## monoclinic Y(TeO₃)F in #11
DFT-r2SCAN results
r2SCAN band gap without spin-orbit coupling: 3.63 eV

## MoO(PO4) in Pnma
r²SCAN+U results
elastic tensor component C11: 116 GPa
elastic tensor component C12: 47.1 GPa
elastic tensor component C13: 33.1 GPa
elastic tensor component C22: 297 GPa
elastic tensor component C23: 24.5 GPa
elastic tensor component C33: 56.7 GPa

## tetragonal La₂MnIr₄As₃ in #115
DFT-r2SCAN results
remark: not the ground state
unit-cell parameter a: 4.203 angstrom
cell length c: 10.49 angstrom

## hexagonal GdScZn₄ in #191
DFT-r2SCAN results
average volume per atom: 18.8 A^3/atom

## orthorhombic Pt₅ZnAl₂ in #65
r²SCAN, from the Fermi surface results
direction-averaged plasma frequency: 3.06 eV

## rhombohedral YAuAl₄Si₂ in #166
DFT-r2SCAN results
shear modulus G: 55.4 GPa
Young's modulus E: 139 GPa
Poisson ratio: 0.26
mass per unit volume: 4.82 g/cm^3
incompressibility K: 94.6 GPa
A_U: 0.25

## monoclinic Cu₂HgSnTe₃S in #8, n-type carriers
HSE06 + spin-orbit coupling results
maximum PF/τ at 300 K: 2.2 ×10¹⁰ W/(m K² s)
maximum PF/τ at 600 K: 7.8 ×10¹⁰ W/(m K² s)
maximum PF/τ at 900 K: 16 ×10¹⁰ W/(m K² s)

## trigonal BaPdSbO₆ in #149, neutral interstitial H (Hᵢ), 27-atom cell, chemical potentials of the pure elements
SevenNet-0 (machine-learned potential) results
ΔE_f: -1.47 eV

## monoclinic Li₃Pb₂NpSe₆ in #12
r²SCAN+rVV10 results
distance between the nearest lithium and selenium atoms: 2.76 angstrom
distance between the nearest neptunium and selenium atoms: 2.81 angstrom
distance between the nearest lead and selenium atoms: 2.97 angstrom

## orthorhombic La₂NiCu in #38
DFT-HSE06 results
density of states N(E) averaged over approximately E_F ± 0.2 eV: 0.765 states/eV per atom
average Fermi velocity: 3.496 10⁵ m/s
arithmetic mean of the Voigt and Reuss shear moduli: 9.81 GPa
VRH Young's modulus: 27.49 GPa
Poisson's ratio ν_H in the Hill approximation: 0.401
polycrystalline longitudinal sound velocity: 2.963 km/s

## PbHgZnTe3 in I4mm, at 1 GPa
DFT-PBEsol results
density of states N(E) averaged over approximately E_F ± 0.2 eV: 0.466 states/eV per atom

## triclinic BiW₂O₂Cl₈ in #2
r²SCAN+U+rVV10 results
electric field gradient V_zz at Bi: -48.1 ×10²¹ V/m²
quadrupole asymmetry parameter for bismuth: 0.31
abs(C_Q) for Bi: 491 MHz
highest zero-field quadrupole resonance frequency of the Bi nuclei: 81.2 MHz

## triclinic Li₂InScSSe₃ in #1
DFT-HSE06 results
electron band mass: 0.74 m₀

## hexagonal Ba₂Sr₃Si₇ in #189
DFT-r2SCAN results
remark: metallic, and in good metals electrons carry most of the heat
bulk-to-shear modulus ratio: 1.53
compressional wave velocity: 4.96 km/s
sound velocity v_T (shear mode): 2.93 km/s
average acoustic velocity: 3.25 km/s
characteristic Debye temperature Θ: 324 K
minimum lattice thermal conductivity: 0.68 W/m-K

## Ca2Ir3 in Immm
DFT-r2SCAN results
D(E_F) with spin-orbit interaction: 0.49 per eV per atom
cohesive energy with SOC: 5.12 eV per atom

## monoclinic MnC₆N₂H₄Br₂ in #4
r²SCAN+rVV10 and HSE06 results
remark: signs depend on the cell's orientation
e14 component of the piezoelectric stress tensor: 0.01 C/m²
e16 component of the piezoelectric stress tensor: 0.04 C/m²
e21 component of the piezoelectric stress tensor: 0.02 C/m²
e22 component of the piezoelectric stress tensor: 0.05 C/m²
e23 component of the piezoelectric stress tensor: 0.06 C/m²
e25 component of the piezoelectric stress tensor: 0.02 C/m²

## BaY2MgO5 in Immm
DFT-HSE06 results
n-type Fermi surface complexity factor N_v*K* from HSE06: 1
minimum eigenvalue of the electron effective mass tensor at the HSE06 level: 0.53 m₀
maximum eigenvalue of the electron effective mass tensor at the HSE06 level: 0.96 m₀
min[E_CB2(k) − E_CB1(k)] for k near the CBM (HSE06): 2.25 eV
assured HSE06 conduction-band complexity factor: 1
assured DOS mass m_d* for electrons from HSE06: 0.74 m₀

## TiPtS2Se2 in P3m1
optB88-vdW results
remark: doubtful: the gap is so narrow that the bands may be crossed or inverted
computed bandgap energy: 0.07 eV

## monoclinic GeSn₄C in #8
DFT-PBEsol results
bulk modulus B: 60 GPa

## monoclinic Ga₃B₁₅P₁₆O₂ in #8, closely spaced impurity pair
DFT-PBEsol results
remark: doubtful: the cells may differ in a second way, such as a distortion that only some of them made, so their differences needn't come from the stated change
energy of the pair relative to the two isolated defects: -1.581 eV

## rhombohedral RhPdPt₂ in #166
DFT-r2SCAN results
average net Bader charge per Rh atom: 0.20 e
average net Bader charge per Pd atom: 0.07 e
average net Bader charge per Pt atom: -0.14 e

## RbSn2(PO4)3 in R-3, interstitial H
r²SCAN with HSE06 band edges results
zero-phonon line (ZPL) for hole capture at q = -1: 4.31 eV
structural relaxation energy after a defect of charge -1 captures a hole: 1.62 eV
mean phonon energy E_ph for capture of a hole by the -1 charge state: 67 meV
classical activation energy for non-radiative capture of a hole by the defect with charge -1: 1.11 eV
emission peak energy for radiative hole capture in charge state -1: 2.68 eV
emission linewidth at 300 K for hole capture by the -1 charge state: 0.84 eV

## tetragonal Ti₄WIn₃ in #123
DFT-r2SCAN results
D(E_F) with spin-orbit interaction: 0.64 per eV per atom

## orthorhombic SiAs₂
HSE06 + spin-orbit coupling results
undoped conductivity σ divided by scattering time τ at 900 K: 0.00077 ×10¹⁸ per Ω m s

## monoclinic CrTiO₂N in #9, temperature: 300
DFT-r2SCAN results
four-phonon contribution to the total scattering rate of heat-carrying phonons at 300 K (BTE, r2SCAN): 2.8 %
κ-weighted median phonon MFP (r2SCAN, BTE, 300 K): 58.1 nm

## TlPuO4 in P21/c
DFT-r2SCAN results
energy above the convex hull: 96 meV/atom
E_coh: 4.80 eV per atom
mass per unit volume: 8.46 g/cm^3
formation enthalpy with spin-orbit coupling: -2.068 eV per atom

## rhombohedral K₄OsO₆ in #167
DFT-HSE06 results
computed bandgap energy: 2.78 eV

## Sr2AgAuAs2 in P-6m2
r²SCAN+rVV10 results
interband imaginary permittivity ε″ at 3 eV: 13
interband imaginary permittivity ε″ at 5 eV: 7.4

## monoclinic ZrSnS₂TeSe in #7, superlattice period 2 + 2
rSCAN results
density of states N(E) averaged over approximately E_F ± 0.4 eV: 0.176 states/eV per atom

## tetragonal ScGeSbO₆ in #102, Cr on the Sc site (CrSc)
r²SCAN with HSE06 band edges results
remark: further charges may be stable; Its formation energy is below zero at every Fermi level, so either the crystal takes up this defect in bulk, or a competing phase that would limit it isn't listed
number of unpaired electrons (q = +2): 1
number of unpaired electrons (q = +1): 2
number of unpaired electrons (q = 0): 3

## tetragonal ordered Cd₀.₅Zn₀.₅Te(112) surface in #115
RPBE results
remark: relaxed again to a volume 9% larger than its try's
E_ads of CO (RPBE): -0.04 eV

## hexagonal Ni₂Cu₂InSb in #187
DFT-r2SCAN results
average volume per atom: 14.3 A^3/atom